Compound  Space group  Functional  Result
Pd<sub>2</sub>HfZrSi<sub>4</sub>  Pm, #6  PET-OMAD-S (machine-learned potential)  shear modulus (Hill average) 40.90 GPa; Young's modulus (Hill average) 111.9 GPa; Poisson's ratio (Hill average) 0.368; longitudinal speed of sound in a polycrystal 5.003 km/s; transverse speed of sound in a polycrystal 2.289 km/s; elastic Debye temperature 306.0 K
Al<sub>4</sub>Ni<sub>7</sub>CoMn<sub>4</sub>  P-43m, #215  SevenNet-0 (machine-learned potential)  shear modulus (Hill average) 34.34 GPa; Young's modulus (Hill average) 95.80 GPa; elastic constant C11 163.9 GPa; elastic constant C12 146.1 GPa; elastic constant C44 76.81 GPa; Poisson's ratio (Hill average) 0.395
SnIn<sub>2</sub>Cl<sub>2</sub>Br<sub>2</sub>  C2/m, #12  r2SCAN+rVV10  shear modulus (Hill average) 5.01 GPa; Young's modulus (Hill average) 13.87 GPa; Poisson's ratio (Hill average) 0.384; longitudinal speed of sound in a polycrystal 2.474 km/s; transverse speed of sound in a polycrystal 1.074 km/s
Cd<sub>4</sub>SSe<sub>2</sub>Te  R3m, #160  PET-OMat-S (machine-learned potential)  shear modulus (Hill average) 15.40 GPa; Young's modulus (Hill average) 41.30 GPa; elastic constant C11 67.49 GPa; elastic constant C12 31.96 GPa; elastic constant C13 29.06 GPa; elastic constant C33 73.55 GPa
GaAl2Sb3  P3m1  optPBE-vdW  shear modulus (Hill average) 27.95 GPa; Young's modulus (Hill average) 69.91 GPa; elastic constant C11 88.27 GPa; elastic constant C12 30.87 GPa; elastic constant C13 19.77 GPa